Simulation summary

At the DFT (r2SCAN) level, Ag1 B3 Pt6 [Cm] shows a plasma frequency ω_p of 3.86 eV, a root-mean-square Fermi velocity of 5.05 ×10⁵ m/s, a bulk resistivity × electron mean free path of 18.1 ×10⁻¹⁶ Ω m², a min. plasma freq. of 2.98 eV, a maximum plasma energy ħω_p of 4.43 eV and a figure of merit ρλ along the optimal transport axis of 13.9 ×10⁻¹⁶ Ω m². According to DFT (r2SCAN), Au1 Mn1 Pd4 [Cmmm] has a plasma frequency ω_p of 4.92 eV, a root-mean-square Fermi velocity of 5.00 ×10⁵ m/s, a bulk resistivity × electron mean free path of 11.7 ×10⁻¹⁶ Ω m², a min. plasma freq. of 4.71 eV, a maximum plasma energy ħω_p of 5.10 eV and a figure of merit ρλ along the optimal transport axis of 11.1 ×10⁻¹⁶ Ω m². At the DFT (r2SCAN) level, SrNi2In [R3m] shows a plasma frequency ω_p of 3.39 eV, a root-mean-square Fermi velocity of 4.14 ×10⁵ m/s, a bulk resistivity × electron mean free path of 21.6 ×10⁻¹⁶ Ω m², a min. plasma freq. of 2.26 eV, a maximum plasma energy ħω_p of 3.83 eV and a figure of merit ρλ along the optimal transport axis of 17.9 ×10⁻¹⁶ Ω m². According to DFT (r2SCAN), Ga1 S3 Sc4 [I4/mmm] has a plasma frequency ω_p of 3.37 eV, a root-mean-square Fermi velocity of 5.79 ×10⁵ m/s, a bulk resistivity × electron mean free path of 26.0 ×10⁻¹⁶ Ω m², a min. plasma freq. of 3.19 eV, a maximum plasma energy ħω_p of 3.46 eV and a figure of merit ρλ along the optimal transport axis of 25.0 ×10⁻¹⁶ Ω m². According to DFT (r2SCAN), La3Zn4Sn2 [C2/m] has a plasma frequency ω_p of 2.05 eV, a root-mean-square Fermi velocity of 3.13 ×10⁵ m/s, a bulk resistivity × electron mean free path of 38.7 ×10⁻¹⁶ Ω m², a min. plasma freq. of 1.50 eV, a maximum plasma energy ħω_p of 2.45 eV and a figure of merit ρλ along the optimal transport axis of 27.9 ×10⁻¹⁶ Ω m². According to DFT (r2SCAN), ordered Ca3Mg0.5Zn0.5 [I4/mmm] has a plasma frequency ω_p of 4.07 eV, a root-mean-square Fermi velocity of 5.00 ×10⁵ m/s, a bulk resistivity × electron mean free path of 16.1 ×10⁻¹⁶ Ω m², a min. plasma freq. of 4.00 eV, a maximum plasma energy ħω_p of 4.22 eV and a figure of merit ρλ along the optimal transport axis of 14.8 ×10⁻¹⁶ Ω m². According to DFT (r2SCAN), Cr2 Pd6 Pt1 [Fmmm] has a plasma frequency ω_p of 3.98 eV, a root-mean-square Fermi velocity of 2.90 ×10⁵ m/s, a bulk resistivity × electron mean free path of 10.2 ×10⁻¹⁶ Ω m², a min. plasma freq. of 3.97 eV, a maximum plasma energy ħω_p of 4.01 eV and a figure of merit ρλ along the optimal transport axis of 10.1 ×10⁻¹⁶ Ω m². At the DFT (r2SCAN) level, Ge1 Zn1 Zr2 [P2_1/m] shows a plasma frequency ω_p of 3.78 eV, a root-mean-square Fermi velocity of 4.23 ×10⁵ m/s, a bulk resistivity × electron mean free path of 15.2 ×10⁻¹⁶ Ω m², a min. plasma freq. of 2.38 eV, a maximum plasma energy ħω_p of 5.19 eV and a figure of merit ρλ along the optimal transport axis of 7.87 ×10⁻¹⁶ Ω m². According to DFT (r2SCAN), Cu1 Ge3 Ni4 Y2 [P-4m2] has a plasma frequency ω_p of 4.17 eV, a root-mean-square Fermi velocity of 4.05 ×10⁵ m/s, a bulk resistivity × electron mean free path of 12.0 ×10⁻¹⁶ Ω m², a min. plasma freq. of 3.57 eV, a maximum plasma energy ħω_p of 4.43 eV and a figure of merit ρλ along the optimal transport axis of 10.5 ×10⁻¹⁶ Ω m². According to DFT (r2SCAN), YHg2 [P6/mmm] has a plasma frequency ω_p of 5.27 eV, a root-mean-square Fermi velocity of 6.95 ×10⁵ m/s, a bulk resistivity × electron mean free path of 13.3 ×10⁻¹⁶ Ω m², a min. plasma freq. of 4.55 eV, a maximum plasma energy ħω_p of 6.49 eV and a figure of merit ρλ along the optimal transport axis of 8.68 ×10⁻¹⁶ Ω m². At the DFT (r2SCAN) level, Mg2 Pd7 Sb2 [Imm2] shows a plasma frequency ω_p of 4.46 eV, a root-mean-square Fermi velocity of 6.14 ×10⁵ m/s, a bulk resistivity × electron mean free path of 15.6 ×10⁻¹⁶ Ω m², a min. plasma freq. of 3.86 eV, a maximum plasma energy ħω_p of 4.82 eV and a figure of merit ρλ along the optimal transport axis of 13.1 ×10⁻¹⁶ Ω m². According to DFT (r2SCAN), V7P4 [C2/m] has a plasma frequency ω_p of 2.42 eV, a root-mean-square Fermi velocity of 1.97 ×10⁵ m/s, a bulk resistivity × electron mean free path of 17.6 ×10⁻¹⁶ Ω m², a min. plasma freq. of 2.15 eV, a maximum plasma energy ħω_p of 2.77 eV and a figure of merit ρλ along the optimal transport axis of 13.8 ×10⁻¹⁶ Ω m². According to DFT (r2SCAN), Ba2 O6 Pa1 Zr1 [P4/mmm] has a plasma frequency ω_p of 1.21 eV, a root-mean-square Fermi velocity of 1.30 ×10⁵ m/s, a bulk resistivity × electron mean free path of 103 ×10⁻¹⁶ Ω m², a min. plasma freq. of 0.38 eV, a maximum plasma energy ħω_p of 1.46 eV and a figure of merit ρλ along the optimal transport axis of 85.0 ×10⁻¹⁶ Ω m². According to DFT (r2SCAN), Pt4 Si3 Zn1 [Pm] has a plasma frequency ω_p of 4.17 eV, a root-mean-square Fermi velocity of 6.88 ×10⁵ m/s, a bulk resistivity × electron mean free path of 21.2 ×10⁻¹⁶ Ω m², a min. plasma freq. of 3.07 eV, a maximum plasma energy ħω_p of 5.54 eV and a figure of merit ρλ along the optimal transport axis of 14.0 ×10⁻¹⁶ Ω m². According to r2SCAN+rVV10, La2PbSb [Cmcm] has a plasma frequency ω_p of 2.17 eV, a root-mean-square Fermi velocity of 3.33 ×10⁵ m/s, a bulk resistivity × electron mean free path of 39.5 ×10⁻¹⁶ Ω m², a min. plasma freq. of 1.72 eV, a maximum plasma energy ħω_p of 2.81 eV and a figure of merit ρλ along the optimal transport axis of 24.3 ×10⁻¹⁶ Ω m². At the DFT (r2SCAN) level, Mg1 Mn1 S4 Ti1 [Imma] shows a plasma frequency ω_p of 1.07 eV, a root-mean-square Fermi velocity of 2.07 ×10⁵ m/s, a bulk resistivity × electron mean free path of 97.8 ×10⁻¹⁶ Ω m², a min. plasma freq. of 0.88 eV, a maximum plasma energy ħω_p of 1.23 eV and a figure of merit ρλ along the optimal transport axis of 73.2 ×10⁻¹⁶ Ω m².